Calculated properties

Task: estimate the BLYP+SOC result for CuIrHfSc (#216).
Answer: cell volume (16 atoms) 286.5 Å³

Task: estimate the DFT-PBE result for Rh3YC (#221).
Answer: cell volume (5 atoms) 72.63 Å³

Task: estimate the DFT-r2SCAN result for ZnFe3Ti2 (#194).
Answer: volume of the conventional unit cell (12 atoms) 161.0 Å³

Task: estimate the rev-vdW-DF2 result for terbium tetraboride (#127).
Answer: unit cell volume 202.2 Å³ and number of formula units Z 4